Calculated properties

Q: What does r2SCAN+rVV10 give for FeOCl·H2O in P21?
A: The magnetization M is 0.00 Bohr magnetons per atom.

Q: What does r2SCAN give for tetragonal AuPd₂H₂ in I4/mmm?
A: The magnetization M is 0.00 Bohr magnetons per atom.

Q: What does r2SCAN+rVV10 give for AlRh(BO3)2 in R-3?
A: The magnetization M is 0.00 Bohr magnetons per atom.

Q: What does PBEsol give for hexagonal MoN (molybdenum mononitride) in P6₃/mmc?
A: The magnetization M is 0.00 Bohr magnetons per atom.

Q: What does r2SCAN give for cubic Y₂CaO₄ in Fd3̄m?
A: The magnetization M is 0.00 Bohr magnetons per atom.

Q: What does r2SCAN give for tetragonal FeCrScSi₂ in P4₂/mmc?
A: The magnetization M is 0.80 Bohr magnetons per atom.

Q: What does r2SCAN give for Cs2Nb3Tc3S6 in Pm?
A: The magnetization M is 0.00 Bohr magnetons per atom.

Q: What does optB86b-vdW give for orthorhombic GeBr₂ (germanium dibromide) in Pmn2₁?
A: The magnetization M is 0.00 Bohr magnetons per atom.

Q: What does r2SCAN give for orthorhombic CaSrSiSe₂S₂ in Pnma?
A: The magnetization M is 0.00 Bohr magnetons per atom.

Task: estimate the r2SCAN+rVV10 result for Fe3VS4 in Cc.
Answer: magnetization M 0.00 Bohr magnetons per atom

Task: estimate the r2SCAN+rVV10 result for tetragonal IrLaAs in I4₁md.
Answer: magnetization M 0.00 Bohr magnetons per atom

Task: estimate the r2SCAN result for Mg4Rh3P in Im-3m.
Answer: magnetization M 0.00 Bohr magnetons per atom

Q: What does r2SCAN+rVV10 give for hexagonal Zn₃KCs₂As₃ in P6̄m2?
A: The magnetization M is 0.00 Bohr magnetons per atom.

Q: What does r2SCAN give for orthorhombic AlMn₂B₄ in Immm?
A: The magnetization M is 0.00 Bohr magnetons per atom.

Task: estimate the r2SCAN result for tetragonal Fe₂PrSi₂ in I4/mmm (remark: 4f moments left out).
Answer: magnetization M 1.02 Bohr magnetons per atom

Q: What does r2SCAN give for tetragonal Cu₂Mo₃Nb₇Ti₆ in P4mm?
A: The magnetization M is 0.00 Bohr magnetons per atom.

Q: What does r2SCAN give for AcPtP in I41md?
A: The magnetization M is 0.00 Bohr magnetons per atom.

Q: What does r2SCAN give for tetragonal Ir₂LaSi₂N in I4/mmm?
A: The magnetization M is 0.00 Bohr magnetons per atom.

Q: What does r2SCAN give for tetragonal HgI₄ in P4̄m2?
A: The magnetization M is 0.00 Bohr magnetons per atom.

Task: estimate the PBE result for S in P3121.
Answer: magnetization M 0.00 Bohr magnetons per atom

Task: estimate the r2SCAN result for hexagonal PbNiSc in P6̄2m.
Answer: magnetization M 0.00 Bohr magnetons per atom

Task: estimate the r2SCAN+U result for tetragonal Co₂AsO₄Cl in I4₁/amd.
Answer: magnetization M 0.00 Bohr magnetons per atom

Q: What does r2SCAN give for rhombohedral ZrNaS₂ in R3̄m?
A: The magnetization M is 0.00 Bohr magnetons per atom.

Q: What does r2SCAN+D4 give for HfTiS4 in P-3m1?
A: The magnetization M is 0.00 Bohr magnetons per atom.